Calculated properties

[rVV10] GeTe5 (Cmcm): unit cell volume (24 atoms) = 828.6 Å³